crystal; space group; theory; result
delafossite palladium cobaltate; R-3m, rhombohedral; PBEsol, at 300 K with vibrations, on the crystal relaxed again in that; unit cell volume (hexagonal axes, Z = 3) 122.2 Å³
barium molybdenum telluride (BaMo3Te3); P63/m, hexagonal; r²SCAN+rVV10; unit cell volume (Z = 2) 363.2 Å³
Ta-Nb-Mn compound Ta4NbMn; P4/mmm, tetragonal; r2SCAN; "unit cell volume 100.4 Å³; number of atoms in the cell 6"
Hf2N (dihafnium nitride); Pnnm, orthorhombic; r2SCAN; unit cell volume (Z = 2) 91.92 Å³
Ti-Co-Ni compound Ti4Co7Ni; P2/m, monoclinic; PBEsol; unit cell volume (Z = 1) 141.2 Å³
Pb2TeS; P4/mmm, tetragonal; PBE; "unit cell volume 127.9 Å³; number of atoms in the cell 4"
sodium lithium tantalum oxide (NaLiTa2O6); R32, rhombohedral; PBE; "unit cell volume (hexagonal axes) 345.3 Å³; number of atoms in the cell 30; volume per atom 11.51 Å³"
Fe2RuAl2Si3; P-1; r2SCAN; "unit cell volume 203.0 Å³; number of atoms in the cell 16"
copper nickel silicide (CuNi2Si); Fm-3m, cubic; r2SCAN; "unit cell volume 172.0 Å³; number of formula units Z 4"
Co-Ni-Cu compound CoNi2Cu; Pmmm, orthorhombic; r2SCAN; unit cell volume (Z = 1) 43.20 Å³
Ge2ZnO3; P4mm, tetragonal; rev-vdW-DF2; "unit cell volume 179.4 Å³; number of formula units Z 2; volume per atom 14.95 Å³"
Cu-In-Bi compound Cu4In3Bi; Pmm2, orthorhombic; r2SCAN; unit cell volume (Z = 1) 153.3 Å³
lithium silicide (Li3Si); Immm, orthorhombic; PBEsol; "unit cell volume 115.6 Å³; number of atoms in the cell 8; volume per atom 14.45 Å³"
orthorhombic ytterbium manganite; -; r²SCAN+U; "unit cell volume 219.0 Å³; number of formula units Z 4"
MgSnF6 (magnesium hexafluorostannate); R-3, rhombohedral; r2SCAN; "unit cell volume (hexagonal axes) 321.7 Å³; number of atoms in the cell 24"
In-Pd-Au compound InPdAu6; I4/mmm, tetragonal; HSE06; "unit cell volume (Z = 2) 281.2 Å³; volume per atom 17.57 Å³"
cesium rubidium gallium sulfide (CsRbGa2S4); C2, monoclinic; PBE; "unit cell volume 509.8 Å³; number of atoms in the cell 16"
In6Bi4TlSbS18; Pm, monoclinic; HSE06+D3; unit cell volume (Z = 1) 685.8 Å³
LuTi2Al3Ga; Fmm2; r2SCAN; unit cell volume (Z = 4) 493.6 Å³
beta-WB; Cmcm; TM; "unit cell volume 82.60 Å³; number of formula units Z 4"
scandium copper arsenide (ScCu4As2); P42/mnm, tetragonal; optPBE-vdW; "unit cell volume (14 atoms) 213.1 Å³; volume per atom 15.22 Å³"
niobium carbide (Nb7C2); C2/m, monoclinic; r2SCAN; "unit cell volume 2220 Å³; number of atoms in the cell 144; volume per atom 15.42 Å³"
ytterbium mercury phosphide (YbHg2P2); P-3m1, trigonal; HSE06; unit cell volume (Z = 1) 113.3 Å³
AgCu3Al2; P3m1; PBEsol; unit cell volume (Z = 1) 81.60 Å³
hafnium titanium niobium nitride (HfTiNb2N4); P2/m, monoclinic; MACE-MPA-0 (machine-learned potential); "unit cell volume 86.56 Å³; number of atoms in the cell 8; volume per atom 10.82 Å³"
Zr-Ti-Nb compound ZrTi2Nb6; Fmmm, orthorhombic; vdW-DF3-opt2; "unit cell volume 648.5 Å³; number of formula units Z 4"
strontium barium fluoride (SrBaF4); R-3m, rhombohedral; PET-MAD-S 1.6 (machine-learned potential); "unit cell volume (hexagonal axes, 18 atoms) 323.7 Å³; volume per atom 17.99 Å³"
Cs2NiW3O12; R32; r²SCAN+U; unit cell volume (hexagonal axes, 54 atoms) 778.1 Å³
Sc2S3 (scandium sesquisulfide); R-3c, rhombohedral; r2SCAN; "unit cell volume (hexagonal axes, 30 atoms) 635.4 Å³; volume per atom 21.18 Å³"
CaSi2CN2; Cm, monoclinic; r2SCAN; "unit cell volume 276.2 Å³; number of formula units Z 4"
CaF2-type iron disilicide; -; LDA; unit cell volume (12 atoms) 148.8 Å³
cerium ruthenium carbide (CeRuC2); Cmcm, orthorhombic; r2SCAN; "unit cell volume 213.9 Å³; number of formula units Z 4; volume per atom 13.37 Å³"